Simulation summary

[AM05] MnTiO3-I: cell volume V (hexagonal axes, 30 atoms) = 315.0 Å³
[LC-ωPBE] Ba2GeTe2F2 [P-4m2]: unit cell volume (7 atoms) = 203.5 Å³, volume per atom = 29.07 Å³
[DFT (r2SCAN)] PtCu2 [Cmcm]: cell volume (12 atoms) = 154.3 Å³
[r2SCAN+D4] Mo2BTeSe4 [P-3m1]: cell volume V (16 atoms) = 333.8 Å³
[DFT-PBE] Sn [P6_3/mmc]: volume of the unit cell = 294.8 Å³, number of atoms in the cell = 8
[DFT (r2SCAN)] CaRh2GeSi [P4/nmm]: unit-cell volume (10 atoms) = 171.3 Å³
[CAM-B3LYP] Li3Nb2VCo3Al3 [Cc]: volume of the conventional unit cell = 604.8 Å³, number of formula units Z = 4, volume per atom = 12.60 Å³
[DFT-PBEsol] AuNi2Zn [I-4m2]: conventional cell volume (8 atoms) = 101.0 Å³
[r2SCAN+D4] Bi4AuTe3 [R-3m]: unit cell volume (hexagonal axes) = 771.6 Å³, number of formula units Z = 3
[r2SCAN+U] NiO(OH) [Cm]: unit cell volume = 65.68 Å³, number of atoms in the cell = 8
[PET-OMat-S (machine-learned potential)] Ti3MoCoAl5 [P4mm]: unit cell volume = 151.1 Å³, number of atoms in the cell = 10
[DFT-PBE] ordered Ge0.25Si0.75 [R3m]: cell volume (hexagonal axes, 12 atoms) = 254.4 Å³, volume per atom = 21.20 Å³
[DFT (r2SCAN)] CaGdAlO4 [I4mm]: cell volume V = 159.0 Å³, number of formula units Z = 2
[DFT-PBEsol] Mg5Rh6Cu [Immm]: volume of the conventional unit cell = 341.8 Å³, number of atoms in the cell = 24
[HSE06+D3] Cu3Al2InSe6 [C2]: unit cell volume = 534.7 Å³, number of formula units Z = 2
[DFT (r2SCAN)] Sc2Ir2B [Pnma]: unit cell volume (Z = 8) = 598.8 Å³
[DFT-PBEsol] ordered Hf0.5Zr0.5O2 [P4/nmm]: unit cell volume = 128.3 Å³, number of atoms in the cell = 12
[PET-MAD-S 1.6 (machine-learned potential)] Ta2NbN3 [P-6m2]: cell volume V = 64.68 Å³, number of atoms in the cell = 6
[r2SCAN+D4] ZnCd5Se2Te4 [P3m1]: unit cell volume = 378.5 Å³, number of atoms in the cell = 12
[DFT (r2SCAN)] Ti4ZnN2 [P6_3/mmc]: unit cell volume (14 atoms) = 178.5 Å³, volume per atom = 12.75 Å³
[MACE-MPA-0 (machine-learned potential)] SiSn [P-6m2]: cell volume = 110.5 Å³, number of formula units Z = 2, volume per atom = 27.63 Å³
[DFT (r2SCAN)] RhPtCu2Al2 [Fmm2]: cell volume V (24 atoms) = 342.1 Å³
[HSEsol] Sc4AsP2Se [P4/mmm]: unit-cell volume = 151.2 Å³, number of formula units Z = 1
[DFT-PBE] InAlO3 [R-3]: unit cell volume (hexagonal axes, Z = 6) = 326.5 Å³